Simulation summary

crystal; space group; theory; theoretical E_g^dir [eV]; bandgap calculated with spin–orbit coupling (SOC) [eV]; theoretical minimum direct band gap with spin-orbit coupling [eV]
Cs2KSb; P63/mmc; HSE06; 0.99; 0.78; 0.81